| Formula | Symmetry | Functional | Result |
|---|---|---|---|
| MoWNi | P3m1 | EAM (force field) | unit cell volume (3 atoms) 46.56 Å³ |
| SrCaCr2F10 | I4/mmm | PBE+U | unit cell volume 684.3 Å³; number of formula units Z 4; volume per atom 12.22 Å³ |
| alpha-rhodium sesquioxide | - | r²SCAN+rVV10 | unit cell volume (hexagonal axes, Z = 6) 314.7 Å³ |
| L21 NbRu$_2$Al | - | r²SCAN | unit cell volume (Z = 4) 233.2 Å³ |